Formula & Symmetry & Theory & Result \\
\hline
LuFe$_{6}$Ga$_{6}$ & Immm & r²SCAN & number of electrons in occupied 5d states per Lu atom 2.5; occupied Lu 5d band centre relative to E$_{F}$ -2.96 eV; number of electrons in occupied 4f states per Lu atom 14; occupied Lu 4f band centre relative to E$_{F}$ -4.71 eV; number of electrons in occupied 3d states per Fe atom 6.8; occupied Fe 3d band centre relative to E$_{F}$ -2.49 eV \\
Cs$_{2}$CdSnCl$_{6}$ & Fm$\bar{3}$m & r²SCAN+rVV10 & number of electrons in occupied 5p states per Cs atom 6.0; band center ε_5p − E$_{VBM}$ of occupied Cs states -7.78 eV; number of electrons in occupied 4d states per Cd atom 10; band center ε_4d − E$_{VBM}$ of occupied Cd states -8.18 eV; number of electrons in occupied 5s states per Sn atom 1.9; band center ε_5s − E$_{VBM}$ of occupied Sn states -4.78 eV \\
Pt5Bi8I3 & C2/m & r²SCAN+rVV10 & number of electrons in occupied 5p states per I atom 5.4; occupied I 5p band centre relative to E$_{F}$ -2.26 eV \\
Sc$_{12}$Co$_{5}$Te & Immm & r²SCAN & number of electrons in occupied 5p states per Te atom 4.6; occupied Te 5p band centre relative to E$_{F}$ -4.78 eV \\
MoPt$_{2}$Ge$_{2}$Si & Pmc2$_{1}$ & r²SCAN & number of electrons in occupied 4d states per Mo atom 5.6; occupied Mo 4d band centre relative to E$_{F}$ -2.88 eV; number of electrons in occupied 5d states per Pt atom 8.9; occupied Pt 5d band centre relative to E$_{F}$ -4.37 eV; number of electrons in occupied 4s states per Ge atom 1.4; occupied Ge 4s band centre relative to E$_{F}$ -9.49 eV \\
LiTlSrCl4 & P21/m & r²SCAN+rVV10 & number of electrons in occupied 6s states per Tl atom 2.0; band center ε_6s − E$_{VBM}$ of occupied Tl states -2.65 eV; number of electrons in occupied 6p states per Tl atom 0.7; number of electrons in occupied 3p states per Cl atom 5.7; band center ε_3p − E$_{VBM}$ of occupied Cl states -1.42 eV \\
LaFeC2 & P41 & r²SCAN & number of electrons in occupied 2p states per C atom 3.2; occupied C 2p band centre relative to E$_{F}$ -4.75 eV \\
U$_{2}$MnCo$_{3}$Si$_{4}$ & P$\bar{4}$m2 & r²SCAN & number of electrons in occupied 3d states per Co atom 8.0; occupied Co 3d band centre relative to E$_{F}$ -1.88 eV; number of electrons in occupied 3p states per Si atom 2.8; occupied Si 3p band centre relative to E$_{F}$ -3.43 eV \\
Sc2AuGa3 & Pmm2 & r²SCAN & number of electrons in occupied 4p states per Ga atom 2.4; occupied Ga 4p band centre relative to E$_{F}$ -3.34 eV \\
Ba4TiSb4 & P42/nmc & r²SCAN+rVV10 & number of electrons in occupied 5p states per Ba atom 6.0; band center ε_5p − E$_{VBM}$ of occupied Ba states -13.42 eV; number of electrons in occupied 3d states per Ti atom 2.8; band center ε_3d − E$_{VBM}$ of occupied Ti states -1.35 eV; number of electrons in occupied 5s states per Sb atom 1.8; band center ε_5s − E$_{VBM}$ of occupied Sb states -8.10 eV \\
LiPbP$_{3}$O$_{9}$ & P$\bar{1}$ & r²SCAN & number of electrons in occupied 6s states per Pb atom 1.9; band center ε_6s − E$_{VBM}$ of occupied Pb states -4.43 eV; number of electrons in occupied 6p states per Pb atom 0.8; band center ε_6p − E$_{VBM}$ of occupied Pb states -3.81 eV; number of electrons in occupied 3p states per P atom 1.1; band center ε_3p − E$_{VBM}$ of occupied P states -5.95 eV \\
Ac$_{3}$Cu$_{2}$AlO$_{9}$ & P$\bar{3}$m1 & r²SCAN & number of electrons in occupied 5f states per Ac atom 0.4; band center ε_5f − E$_{VBM}$ of occupied Ac states -2.39 eV; number of electrons in occupied 2p states per O atom 4.9; band center ε_2p − E$_{VBM}$ of occupied O states -2.27 eV \\
Y$_{2}$Cu$_{3}$AlGe$_{4}$ & P$\bar{4}$m2 & r²SCAN & number of electrons in occupied 4d states per Y atom 2.2; occupied Y 4d band centre relative to E$_{F}$ -3.18 eV; number of electrons in occupied 3d states per Cu atom 9.7; occupied Cu 3d band centre relative to E$_{F}$ -4.03 eV; number of electrons in occupied 3p states per Al atom 2.1; occupied Al 3p band centre relative to E$_{F}$ -5.30 eV \\
NdMnSi & P4/nmm & r²SCAN & number of electrons in occupied 5d states per Nd atom 2.3; occupied Nd 5d band centre relative to E$_{F}$ -2.11 eV; number of electrons in occupied 3d states per Mn atom 5.6; occupied Mn 3d band centre relative to E$_{F}$ -3.37 eV; number of electrons in occupied 3p states per Si atom 3.3; occupied Si 3p band centre relative to E$_{F}$ -2.72 eV \\
NiVO$_{4}$ & Imma & r²SCAN+U & number of electrons in occupied 3d states per Ni atom 8.0; band center ε_3d − E$_{VBM}$ of occupied Ni states -3.70 eV; number of electrons in occupied 3d states per V atom 2.9; band center ε_3d − E$_{VBM}$ of occupied V states -4.02 eV; number of electrons in occupied 2p states per O atom 4.8; band center ε_2p − E$_{VBM}$ of occupied O states -3.28 eV \\
CsUBr$_{5}$ & C2/c & r²SCAN+U & number of electrons in occupied 5p states per Cs atom 6.0; band center ε_5p − E$_{VBM}$ of occupied Cs states -7.13 eV; number of electrons in occupied 6d states per U atom 2.2; number of electrons in occupied 5f states per U atom 2.8; band center ε_5f − E$_{VBM}$ of occupied U states -0.57 eV; number of electrons in occupied 4p states per Br atom 5.3 \\
MgAgIn$_{14}$ & P4/mmm & r²SCAN & number of electrons in occupied 4d states per Ag atom 9.8; occupied Ag 4d band centre relative to E$_{F}$ -4.90 eV; number of electrons in occupied 5s states per In atom 1.3; occupied In 5s band centre relative to E$_{F}$ -4.63 eV; number of electrons in occupied 5p states per In atom 1.8; occupied In 5p band centre relative to E$_{F}$ -3.59 eV \\
Gd$_{2}$O$_{2}$(CO$_{3}$) (gadolinium dioxycarbonate) & Ama2 & r²SCAN & number of electrons in occupied 5d states per Gd atom 1.2; band center ε_5d − E$_{VBM}$ of occupied Gd states -2.36 eV; number of electrons in occupied 4f states per Gd atom 7.1; band center ε_4f − E$_{VBM}$ of occupied Gd states -2.19 eV; number of electrons in occupied 2p states per C atom 1.4; band center ε_2p − E$_{VBM}$ of occupied C states -6.31 eV \\
C11H7Cl2NS & P21 & r²SCAN+rVV10 & number of electrons in occupied 3p states per S atom 3.9; band center ε_3p − E$_{VBM}$ of occupied S states -2.72 eV; number of electrons in occupied 3p states per Cl atom 5.0; band center ε_3p − E$_{VBM}$ of occupied Cl states -3.40 eV \\
Cr$_{2}$FeRhN & Pmm2 & r²SCAN & number of electrons in occupied 3d states per Cr atom 4.8; occupied Cr 3d band centre relative to E$_{F}$ -2.24 eV; number of electrons in occupied 3d states per Fe atom 6.4; occupied Fe 3d band centre relative to E$_{F}$ -3.66 eV; number of electrons in occupied 4d states per Rh atom 8.4; occupied Rh 4d band centre relative to E$_{F}$ -2.47 eV \\
KCr(C2O4)2·2H2O & C2/m & r²SCAN+U & number of electrons in occupied 3p states per K atom 6.0; band center ε_3p − E$_{VBM}$ of occupied K states -11.13 eV; number of electrons in occupied 3d states per Cr atom 4.1; band center ε_3d − E$_{VBM}$ of occupied Cr states -2.15 eV; number of electrons in occupied 1s states per H atom 0.4; band center ε_1s − E$_{VBM}$ of occupied H states -7.86 eV \\
NiC2N4H2 & Pnnm & r²SCAN & number of electrons in occupied 1s states per H atom 0.5; band center ε_1s − E$_{VBM}$ of occupied H states -8.97 eV \\
Ba$_{2}$Ag$_{3}$In & Cm & r²SCAN & number of electrons in occupied 5p states per In atom 3.0; occupied In 5p band centre relative to E$_{F}$ -1.57 eV \\
low carnegieite (NaAlSiO$_{4}$) & - & r²SCAN & number of electrons in occupied 3p states per Al atom 0.7; band center ε_3p − E$_{VBM}$ of occupied Al states -3.32 eV; number of electrons in occupied 3p states per Si atom 0.9; band center ε_3p − E$_{VBM}$ of occupied Si states -3.79 eV; number of electrons in occupied 2p states per O atom 5.2; band center ε_2p − E$_{VBM}$ of occupied O states -2.17 eV \\
Ag$_{13}$Al$_{3}$ & Amm2 & r²SCAN & number of electrons in occupied 4d states per Ag atom 9.8; occupied Ag 4d band centre relative to E$_{F}$ -5.11 eV; number of electrons in occupied 3p states per Al atom 2.6; occupied Al 3p band centre relative to E$_{F}$ -3.56 eV \\
Rb$_{4}$LuSbCl$_{12}$ & P4/mmm & r²SCAN+rVV10 & number of electrons in occupied 4p states per Rb atom 6.0; band center ε_4p − E$_{VBM}$ of occupied Rb states -8.89 eV; number of electrons in occupied 5d states per Lu atom 1.8; number of electrons in occupied 4f states per Lu atom 14; band center ε_4f − E$_{VBM}$ of occupied Lu states -2.25 eV; number of electrons in occupied 5s states per Sb atom 1.3 \\
MnNi$_{9}$Sb$_{2}$ & P4/mmm & r²SCAN & number of electrons in occupied 3d states per Mn atom 5.6; occupied Mn 3d band centre relative to E$_{F}$ -2.81 eV; number of electrons in occupied 3d states per Ni atom 8.9; occupied Ni 3d band centre relative to E$_{F}$ -2.15 eV; number of electrons in occupied 5s states per Sb atom 1.6; occupied Sb 5s band centre relative to E$_{F}$ -11.07 eV \\
La$_{2}$Y$_{2}$Co & C2/m & r²SCAN & number of electrons in occupied 5d states per La atom 2.4; occupied La 5d band centre relative to E$_{F}$ -1.36 eV; number of electrons in occupied 4f states per La atom 0.1; occupied La 4f band centre relative to E$_{F}$ -1.17 eV; number of electrons in occupied 4d states per Y atom 1.9; occupied Y 4d band centre relative to E$_{F}$ -1.23 eV \\
KRh(SeO4)2 & R-3 & r²SCAN & number of electrons in occupied 3p states per K atom 6.0; band center ε_3p − E$_{VBM}$ of occupied K states -12.05 eV; number of electrons in occupied 4d states per Rh atom 7.2; band center ε_4d − E$_{VBM}$ of occupied Rh states -2.04 eV; number of electrons in occupied 4p states per Se atom 1.4; band center ε_4p − E$_{VBM}$ of occupied Se states -6.69 eV \\
VW$_{4}$Cr & P4/mmm & r²SCAN & number of electrons in occupied 3d states per V atom 3.9; occupied V 3d band centre relative to E$_{F}$ -1.90 eV; number of electrons in occupied 5d states per W atom 4.9; occupied W 5d band centre relative to E$_{F}$ -2.85 eV; number of electrons in occupied 3d states per Cr atom 5.2; occupied Cr 3d band centre relative to E$_{F}$ -2.25 eV \\
Y$_{11}$Fe$_{4}$Ga$_{9}$ & Cmmm & r²SCAN & number of electrons in occupied 4d states per Y atom 2.2; occupied Y 4d band centre relative to E$_{F}$ -1.91 eV; number of electrons in occupied 3d states per Fe atom 6.8; occupied Fe 3d band centre relative to E$_{F}$ -1.87 eV; number of electrons in occupied 4s states per Ga atom 1.2; occupied Ga 4s band centre relative to E$_{F}$ -6.35 eV \\
Rb$_{2}$CdPuO$_{6}$ & Fm$\bar{3}$m & r²SCAN & number of electrons in occupied 4p states per Rb atom 5.9; occupied Rb 4p band centre relative to E$_{F}$ -8.65 eV; number of electrons in occupied 4d states per Cd atom 9.9; occupied Cd 4d band centre relative to E$_{F}$ -6.79 eV; number of electrons in occupied 6d states per Pu atom 1.7; occupied Pu 6d band centre relative to E$_{F}$ -3.20 eV \\